DFT results

Calculations on O on F's site in Ba2ScO3F (space group I4mm) (in the growth that favours it most) with r2SCAN with HSE06 band edges (remark: further charges may be stable) yield a formation energy (EF = Eg/2) of -1.12 eV.
With r2SCAN with HSE06 band edges, we obtain for Ho on Sr's site in SrGaAlS4 (space group P4/nbm) (in the growth that favours it most) (remark: further charges may be stable) a formation energy (EF = Eg/2) of 0.42 eV.
With r2SCAN with HSE06 band edges, we obtain for a substitutional Mn impurity at the Mg site in Mg3Al2Si3O12 garnet (optimal growth conditions for forming the defect) (remark: Its formation energy is below zero at every Fermi level, so either the crystal takes up this defect in bulk, or a competing phase that would limit it isn't listed) a formation energy (EF = Eg/2) of -0.20 eV.
Calculations on S on the Cd site in ordered Cd0.5Zn0.5S (space group P-4m2) (optimal growth conditions for forming the defect) with r2SCAN with HSE06 band edges (remark: further charges may be stable) yield a formation energy (EF = Eg/2) of 1.80 eV.